DFT results

According to r2SCAN, NbMnCoGa (space group I-4m2) has an energy above the hull (EAH) of 183 meV/atom, a cohesive energy of 4.46 eV per atom, a DOS at the Fermi level of 0.60 per eV per atom, a bare Sommerfeld coefficient of 5.68 mJ/(mol K²) and a ρ of 8.42 g/cm³.

According to r2SCAN+rVV10, Ca2PuI6 (space group C2/m) has an energy above the hull (EAH) of 22 meV/atom, a cohesive energy of 3.55 eV per atom, a DOS at the Fermi level of 0.08 per eV per atom, a bare Sommerfeld coefficient of 1.71 mJ/(mol K²), a ρ of 4.88 g/cm³ and a formation energy per atom including spin-orbit coupling of -1.628 eV per atom.

According to r2SCAN, Sc4Ru2CuSn (space group R-3m) has an energy above the hull (EAH) of 82 meV/atom, a cohesive energy of 5.01 eV per atom, a DOS at the Fermi level of 0.54 per eV per atom, a bare Sommerfeld coefficient of 10.24 mJ/(mol K²), a ρ of 6.57 g/cm³ and a formation energy per atom including spin-orbit coupling of -0.523 eV per atom.

At the r2SCAN level, LaAmN2 (space group R-3m) shows an energy above the hull (EAH) of 44 meV/atom, a cohesive energy of 5.32 eV per atom, a DOS at the Fermi level of 0.52 per eV per atom, a bare Sommerfeld coefficient of 4.92 mJ/(mol K²), a ρ of 10.04 g/cm³ and a formation energy per atom including spin-orbit coupling of -1.432 eV per atom.

At the r2SCAN level, CaNbF7 (space group P21/m) shows a CV,m at 50 K of 35.1 J/(mol K), a CV,m at 100 K of 85.5 J/(mol K), a CV,m at 200 K of 152.1 J/(mol K), a CV,m at 298 K of 183.6 J/(mol K), a CV,m at 600 K of 212.4 J/(mol K) and a CV,m at 1000 K of 219.6 J/(mol K).

According to r2SCAN, CuAuSb (space group P4/nmm) has an energy above the hull (EAH) of 70 meV/atom, a cohesive energy of 3.27 eV per atom, a DOS at the Fermi level of 0.39 per eV per atom, a bare Sommerfeld coefficient of 2.73 mJ/(mol K²), a ρ of 11.34 g/cm³ and a formation energy per atom including spin-orbit coupling of 0.017 eV per atom.

At the PBEsol+DMFT level, the (001) surface of NiAu (space group P4/nmm) (20.8 Å film) shows an electronic specific-heat coefficient γ of 18.190 mJ/(mol K²).

According to r2SCAN, Ni2RhZn (space group Cmmm) has an energy above the hull (EAH) of 98 meV/atom, a cohesive energy of 4.17 eV per atom, a DOS at the Fermi level of 0.87 per eV per atom, a bare Sommerfeld coefficient of 8.16 mJ/(mol K²) and a ρ of 9.93 g/cm³.

According to PBEsol+DMFT, Rh5Fe (space group P4/mmm) (under an applied pressure of 10 GPa) (remark: not the ground state) has an electronic specific-heat coefficient γ of 38.310 mJ/(mol K²).

At the r2SCAN level, ZnIn3 (space group P4/mmm) shows an energy above the hull (EAH) of 75 meV/atom, a cohesive energy of 2.10 eV per atom, a DOS at the Fermi level of 0.37 per eV per atom, a bare Sommerfeld coefficient of 3.44 mJ/(mol K²) and a ρ of 7.31 g/cm³.

At the PET-OMAD-S (machine-learned potential) level, HfPdSi (space group Pnma) shows a lowest ω_opt(Γ) (< 0 if imaginary) of 104.5 cm-1, a directionally averaged linear coefficient of thermal expansion (CTE) at 300 K of 8.883 10⁻⁶/K, a macroscopic Grüneisen parameter at 300 K of 1.842, an isobaric heat capacity Cp at T = 300 K of 69.21 J/(mol K) and a S(298.15 K) of 91.08 J/(mol K).

According to r2SCAN, CuSbSe (space group Pmn21) has an energy above the hull (EAH) of 62 meV/atom, a cohesive energy of 3.09 eV per atom, a DOS at the Fermi level of 0.34 per eV per atom, a bare Sommerfeld coefficient of 2.40 mJ/(mol K²), a ρ of 6.84 g/cm³ and a formation energy per atom including spin-orbit coupling of -0.105 eV per atom.

According to r2SCAN+rVV10, amorphous Ge22Sb14Sn5Se59 (remark: a learned potential made the glass) has a phonon entropy at 300 K of 5.09 k_B per atom and an E_ZPE of 25.0 meV/atom.

According to PBEsol+DMFT at 600 K with a fixed double counting, CaNi2SiH (space group Cmcm) has a proportion of states on the magnetic ions at the poorer edge of the DMFT band gap, defined as 0 if the gap is absent or set by a broad band of 0.00 % and an electronic heat capacity coefficient by DMFT of 4.5 mJ/(mol K²).

According to r2SCAN, Sr2MgPd3Al4 (space group P-4m2) has an energy above the hull (EAH) of 108 meV/atom, a cohesive energy of 3.77 eV per atom, a DOS at the Fermi level of 0.62 per eV per atom, a bare Sommerfeld coefficient of 14.7 mJ/(mol K²) and a ρ of 4.96 g/cm³.

At the r2SCAN+rVV10 level, amorphous Ga39Zn39In22 oxide (remark: a learned potential made the glass) shows a phonon entropy at 300 K of 2.62 k_B per atom and an E_ZPE of 63.5 meV/atom.

According to PBEsol+DMFT, ScZrRuIn(110) (space group P4mm) (4.5 Å thick film) has an electronic specific-heat coefficient γ of 6.600 mJ/(mol K²).

At the PBEsol+DMFT level, HfTiIr6 (space group Fm-3m) shows an electronic specific-heat coefficient γ of 13.560 mJ/(mol K²).

According to r2SCAN, ordered Hf0.5Ti0.5As (space group P-6m2) has an energy above the hull (EAH) of 3 meV/atom, a cohesive energy of 5.30 eV per atom, a DOS at the Fermi level of 0.39 per eV per atom, a bare Sommerfeld coefficient of 1.86 mJ/(mol K²), a ρ of 8.43 g/cm³ and a formation energy per atom including spin-orbit coupling of -1.103 eV per atom.

According to PBEsol+DMFT, Hf4RuAlC2 (space group P-6m2) has an electronic specific-heat coefficient γ of 10.200 mJ/(mol K²).

At the r2SCAN+rVV10 level, ZnAl2Te4 (space group I-4) shows a CV,m at 50 K of 69.3 J/(mol K), a CV,m at 100 K of 114.8 J/(mol K), a CV,m at 200 K of 151.9 J/(mol K), a CV,m at 298 K of 163.1 J/(mol K), a CV,m at 600 K of 171.5 J/(mol K) and a CV,m at 1000 K of 173.6 J/(mol K).

At the r2SCAN level, Y12Co6Zn (space group Im-3) shows an energy above the hull (EAH) of 40 meV/atom, a cohesive energy of 4.25 eV per atom, a DOS at the Fermi level of 0.99 per eV per atom, a bare Sommerfeld coefficient of 44.5 mJ/(mol K²) and a ρ of 5.42 g/cm³.

According to r2SCAN, Ag2Mg2TeO6 (space group C2/m) has a CV,m at 50 K of 42 J/(mol K), a CV,m at 100 K of 86 J/(mol K), a CV,m at 200 K of 163 J/(mol K), a CV,m at 298 K of 208 J/(mol K), a CV,m at 600 K of 254 J/(mol K) and a CV,m at 1000 K of 266 J/(mol K).

According to r2SCAN, ZrPdAl2 (space group Pnma) has an energy above the hull (EAH) of 50 meV/atom, a cohesive energy of 4.99 eV per atom, a DOS at the Fermi level of 0.16 per eV per atom, a bare Sommerfeld coefficient of 1.52 mJ/(mol K²) and a ρ of 6.17 g/cm³.